Computed values

## BaAl2Ge2 [I4/mmm]
PBEsol results
conventional cell volume: 224.6 Å³
number of formula units Z: 2

## TiAl8 [I4/mmm]
r2SCAN results
conventional cell volume: 287.4 Å³
number of formula units Z: 2

## LiUZrS4 [Imma]
r2SCAN results
conventional cell volume: 663.9 Å³
number of formula units Z: 4

## NbWMo2Si8 [Pmmm]
r2SCAN+SOC results
conventional cell volume: 164.1 Å³
number of formula units Z: 1

## WPSe5 [C2/c]
PBEsol results
conventional cell volume: 668.6 Å³
number of formula units Z: 4

## In2Ga2Al3As7 [R3m]
PBEsol results
conventional cell volume (hexagonal axes): 1019 Å³
number of atoms in the cell: 42

## HgIn4As4S [R3m]
r2SCAN results
conventional cell volume (hexagonal axes): 843.7 Å³
number of formula units Z: 3

## Hg3SiS2F6 [P-3m1]
r2SCAN+rVV10 results
conventional cell volume: 203.5 Å³
number of atoms in the cell: 12

## SrLa2Te4 [I-42d]
r2SCAN+rVV10 results
conventional cell volume: 929.0 Å³
number of formula units Z: 4

## Cd5SeS4 [Cmc21]
r2SCAN results
conventional cell volume: 1042 Å³
number of formula units Z: 4
volume per atom: 26.05 Å³

## GdIr2Si2 [P4/nmm]
r2SCAN+rVV10 results
conventional cell volume: 166.0 Å³
number of atoms in the cell: 10

## Ba3Pd2Zn4 [C2/m]
r2SCAN results
conventional cell volume (18 atoms): 489.1 Å³